First-principles data

antiperovskite Sr₃SbN (Pm3̄m, no. 221) / r²SCAN+rVV10 / avg. Bader vol. (Sr): 20.2 Å3 / avg. Bader vol. (Sb): 56.4 Å3 / avg. Bader vol. (N): 20.6 Å3
C₁₀H₆CrO₅ (P1̄, no. 2) / r²SCAN+rVV10 / avg. Bader vol. (Cr): 8.9 Å3 / avg. Bader vol. (H): 5.1 Å3 / avg. Bader vol. (C): 9.8 Å3 / avg. Bader vol. (O): 18.6 Å3
Sn₂RhSr (Cmcm, no. 63) / r²SCAN / avg. Bader vol. (Sr): 19.7 Å3 / avg. Bader vol. (Rh): 23.4 Å3 / avg. Bader vol. (Sn): 27.4 Å3
beryllium selenide (P4/nmm, no. 129) / r²SCAN+rVV10 / avg. Bader vol. (Be): 2.2 Å3 / avg. Bader vol. (Se): 35.1 Å3
In₂Ni₄N (I4/mmm, no. 139) / r²SCAN / avg. Bader vol. (Ni): 12.3 Å3 / avg. Bader vol. (In): 18.6 Å3 / avg. Bader vol. (N): 7.6 Å3
BaGa2Ge2O8 (C2/c) / r²SCAN / avg. Bader vol. (Ba): 26.0 Å3 / avg. Bader vol. (Ga): 9.2 Å3 / avg. Bader vol. (Ge): 8.2 Å3 / avg. Bader vol. (O): 18.0 Å3
ZrNa₃F₇ (Cm, no. 8) / r²SCAN / avg. Bader vol. (Na): 8.5 Å3 / avg. Bader vol. (Zr): 9.7 Å3 / avg. Bader vol. (F): 15.9 Å3
inverse Heusler NiMn₂Ge / r²SCAN / avg. Bader vol. (Mn): 11.4 Å3 / avg. Bader vol. (Ni): 12.7 Å3 / avg. Bader vol. (Ge): 16.0 Å3
Ca₂KAtO₆ (R3, no. 146) / r²SCAN / avg. Bader vol. (K): 18.6 Å3 / avg. Bader vol. (Ca): 12.7 Å3 / avg. Bader vol. (At): 11.6 Å3 / avg. Bader vol. (O): 17.0 Å3
MnBa₂KCl₈ (P1̄, no. 2) / r²SCAN+U+rVV10 / avg. Bader vol. (K): 23.1 Å3 / avg. Bader vol. (Ba): 26.4 Å3 / avg. Bader vol. (Mn): 9.5 Å3 / avg. Bader vol. (Cl): 30.5 Å3
AuIr₃La₆ (P2₁/m, no. 11) / r²SCAN / avg. Bader vol. (La): 26.0 Å3 / avg. Bader vol. (Ir): 35.3 Å3 / avg. Bader vol. (Au): 37.8 Å3
Zn₂Pt₂MgY (P3̄m1, no. 164) / r²SCAN / avg. Bader vol. (Y): 15.3 Å3 / avg. Bader vol. (Mg): 5.7 Å3 / avg. Bader vol. (Pt): 28.3 Å3 / avg. Bader vol. (Zn): 15.0 Å3
Mo₅V₂ (C2/m, no. 12) / r²SCAN / avg. Bader vol. (V): 10.8 Å3 / avg. Bader vol. (Mo): 16.5 Å3
ytterbium oxide chloride (R3̄m, no. 166) / r²SCAN+rVV10 / avg. Bader vol. (Yb): 12.6 Å3 / avg. Bader vol. (O): 13.3 Å3 / avg. Bader vol. (Cl): 28.9 Å3
AgK₂GeBr₆ (P2₁/c, no. 14) / r²SCAN+rVV10 / avg. Bader vol. (K): 22.2 Å3 / avg. Bader vol. (Ag): 18.4 Å3 / avg. Bader vol. (Ge): 14.6 Å3 / avg. Bader vol. (Br): 36.1 Å3
C₁₀H₁₁N₃O₄ (P1̄, no. 2) / r²SCAN+rVV10 / avg. Bader vol. (C): 8.2 Å3 / avg. Bader vol. (H): 4.8 Å3 / avg. Bader vol. (O): 17.3 Å3 / avg. Bader vol. (N): 12.9 Å3